Calculated properties

| formula | space group | system | functional | remark | result |
|---|---|---|---|---|---|
| Sc₄As₃ | No. 220 | - | r2SCAN meta-GGA | - | elastic stiffness C11 172 GPa; elastic stiffness C12 50.9 GPa; elastic stiffness C44 41.3 GPa |
| FeTiO3 | Cc | - | r2SCAN+U | - | elastic shear modulus 73 GPa; Young's modulus 192 GPa |
| trigonal potassium germanium fluoride | - | Cl_F | r2SCAN with HSE06 band edges | further charges may be stable | zero-phonon line for electron capture in charge state +1 6.88 eV; E_rel (e⁻ capture at q = +1) 2.06 eV; mean phonon energy of the q → q − 1 electron-capture transition with q = +1 45 meV; S (Huang–Rhys, lower bound) for e⁻ capture at q = +1 45.6; classical nonradiative multiphonon (NMP) barrier for electron capture in charge state +1 2.81 eV; free-to-bound emission peak (radiative electron capture, initial q = +1) 4.82 eV |
| K₃NpO₄(OH)₂·2H₂O(001) | No. 14 | terminated by O₂H over H, from the bulk band edges | HSE06 hybrid DFT | - | CBM depth below vacuum 3.1 eV |
| CuGdCaS₃ | No. 63 | - | r2SCAN meta-GGA | - | magnetic moment per atom 0.0 μB/atom |
| amorphous 24.2Al₂O₃–46HfO₂–29.8ZrO₂ (mol%) | - | - | r2SCAN+rVV10 | a learned potential made the glass; this method failed its lab check; its conductivities tend to be low | Allen-Feldman thermal conductivity at 100 K 0.401 W/m·K; Allen-Feldman thermal conductivity at 150 K 0.588 W/m·K; Allen-Feldman thermal conductivity at 200 K 0.734 W/m·K; Allen-Feldman thermal conductivity at 250 K 0.843 W/m·K; Allen-Feldman thermal conductivity at 400 K 1.02 W/m·K; Allen-Feldman thermal conductivity at 500 K 1.08 W/m·K |
| In₇Ni₄Y₃ | No. 12 | - | r2SCAN meta-GGA | - | real part of the dielectric function at 633 nm -7.3; imaginary part of the relative permittivity at 633 nm 15 |
| SnPb₃Ba₂S₆ | No. 5 | - | WC | doubtful: the cell and its end members may not have kept one structure | Ba₅SnS₆–Pb₅SnS₆ mixing energy (C2/m endmembers as reference) -1.796 meV atom⁻¹ |
| WZr₂Se₇ | No. 11 | - | r2SCAN+rVV10 | - | cell volume per atom 24 Å³/atom |
| GeMoO5 | P21/c | - | r2SCAN+rVV10 | - | formation energy -1.9 eV/atom |
| ZnNi₂Mo | - | thin film exposing the (110) face, thickness of about 7 Å, with substitution of the outermost Mo by Cr | r2SCAN meta-GGA | - | calculated bandgap energy 0.0 eV |
| ZnVN2 | R-3m | - | PET-OMAD-S (machine-learned potential) | - | frequency of the lowest Γ-point optical mode (negative values denote imaginary frequencies) 101.2 cm^-1 |